{"formula": "AgBSe2", "sg": "Cm", "xc": "r²SCAN+rVV10", "atomic volume [Å³/atom]": 23.4}
{"formula": "h-zirconium ruthenium phosphide", "sg": "P-62m", "xc": "r2SCAN", "reflectivity (450 nm) [%]": 51, "reflectivity (550 nm) [%]": 53, "reflectivity (633 nm) [%]": 51, "reflectivity (650 nm) [%]": 51}